r²SCAN+rVV10 predicts that rhombohedral As4Ga4HgSe (space group No. 160) (300 K) has a cubic forces at classical thermal displacements percent of harmonic of 17, a four phonon percent of heat carrying phonons scattering of 20 and a tunnelling percent of conductivity of 4.

DFT (r2SCAN) predicts that Rb3TlIn2O6 (space group C2/m) (at 600 K) has a cubic forces at classical thermal displacements percent of harmonic of 28, a four phonon percent of heat carrying phonons scattering of 15 and a tunnelling percent of conductivity of 19.

r²SCAN+rVV10 predicts that Bi2Te2S (space group P21/m) (at 300 K) has a cubic forces at classical thermal displacements percent of harmonic of 23, a four phonon percent of heat carrying phonons scattering of 14 and a tunnelling percent of conductivity of 18.

r²SCAN+rVV10 predicts that monoclinic Bi3Ca8Sb3 (space group No. 5) (600 K) has a cubic forces at classical thermal displacements percent of harmonic of 30, a four phonon percent of heat carrying phonons scattering of 10 and a tunnelling percent of conductivity of 29.

DFT (r2SCAN) gives Gd3InO6 (space group Cmc21) (at 600 K) a cubic forces at classical thermal displacements percent of harmonic of 24, a four phonon percent of heat carrying phonons scattering of 12 and a tunnelling percent of conductivity of 24.

r²SCAN+rVV10 gives rhombohedral Ge2MnSe4 (space group No. 166) (600 K) a cubic forces at classical thermal displacements percent of harmonic of 29, a four phonon percent of heat carrying phonons scattering of 18 and a tunnelling percent of conductivity of 8.

r²SCAN+rVV10 gives Hf2Se3S (space group Pmn21) (at 300 K) a cubic forces at classical thermal displacements percent of harmonic of 17, a four phonon percent of heat carrying phonons scattering of 7 and a tunnelling percent of conductivity of 1.

DFT (r2SCAN) gives cubic Co4N (space group No. 221) (600 K) a cubic forces at classical thermal displacements percent of harmonic of 27, a four phonon percent of heat carrying phonons scattering of 25 and a tunnelling percent of conductivity of 6.

DFT (r2SCAN) gives orthorhombic BaCuO2 (space group No. 63) (600 K) a cubic forces at classical thermal displacements percent of harmonic of 27, a four phonon percent of heat carrying phonons scattering of 24 and a tunnelling percent of conductivity of 17.

DFT (r2SCAN) gives D019 MoRh3 (300 K) a cubic forces at classical thermal displacements percent of harmonic of 14, a four phonon percent of heat carrying phonons scattering of 14 and a tunnelling percent of conductivity of 2.

r²SCAN+rVV10 predicts that orthorhombic Ba2GaScSe5 (space group No. 36) (600 K) has a cubic forces at classical thermal displacements percent of harmonic of 28, a four phonon percent of heat carrying phonons scattering of 13 and a tunnelling percent of conductivity of 18.

r²SCAN+rVV10 predicts that monoclinic CrMn2Se6 (space group No. 12) (600 K) has a cubic forces at classical thermal displacements percent of harmonic of 28, a four phonon percent of heat carrying phonons scattering of 11 and a tunnelling percent of conductivity of 2.